First-principles data

formula, symmetry, functional, result
MnAu6Sn, C2/m, r2SCAN with spin–orbit coupling, anisotropy constant K 0.40 MJ/m³; magnetocrystalline energy 0.36 meV per magnetic atom; anisotropy field 2.7 T; magnetic hardness parameter κ 1.94; BH_max limit 26 kJ/m³; spin-only magnetisation 0.36 T
Cr1 Pd6 Te1, P4/mmm, r2SCAN with spin–orbit coupling, anisotropy constant K -0.71 MJ/m³; magnetocrystalline energy -0.56 meV per magnetic atom
MnZnB, Cmcm, r2SCAN with spin–orbit coupling, anisotropy constant K 0.38 MJ/m³; magnetocrystalline energy 0.075 meV per magnetic atom
Mn2 Pd3 Pt4, C2/m, r2SCAN with spin–orbit coupling, anisotropy constant K 2.74 MJ/m³; magnetocrystalline energy 1.2 meV per magnetic atom
Cl4 Mn1, P2/c, r2SCAN with spin–orbit coupling, anisotropy constant K 0.057 MJ/m³; magnetocrystalline energy 0.041 meV per magnetic atom; spin-only magnetisation 0.31 T
CaFeSi3, I4mm, r2SCAN with spin–orbit coupling, anisotropy constant K 0.13 MJ/m³; magnetocrystalline energy 0.065 meV per magnetic atom
Cr1 Pt9 Sn2, P4/mmm, r2SCAN with spin–orbit coupling, anisotropy constant K 2.90 MJ/m³; magnetocrystalline energy 3.4 meV per magnetic atom; anisotropy field 36 T; magnetic hardness parameter κ 9.46; BH_max limit 8 kJ/m³; spin-only magnetisation 0.20 T
Co3 Fe5, I4/mmm, r2SCAN with spin–orbit coupling, anisotropy constant K -0.18 MJ/m³; magnetocrystalline energy -0.013 meV per magnetic atom; spin-only magnetisation 2.44 T
Cr1 Hf2 Na2 S6, C2/m, r2SCAN with spin–orbit coupling, anisotropy constant K 0.045 MJ/m³; magnetocrystalline energy 0.066 meV per magnetic atom
Ag1 Ca3 Ni8, R3m, r2SCAN with spin–orbit coupling, anisotropy constant K 0.056 MJ/m³; magnetocrystalline energy 0.0075 meV per magnetic atom; spin-only magnetisation 0.16 T
KLiCrCl6, C2, r2SCAN with spin–orbit coupling, anisotropy constant K 0.011 MJ/m³; spin-only magnetisation 0.10 T
Cu4 In2 Mn1 Sc1, P4/mmm, r2SCAN with spin–orbit coupling, anisotropy constant K -0.10 MJ/m³; magnetocrystalline energy -0.077 meV per magnetic atom; spin-only magnetisation 0.38 T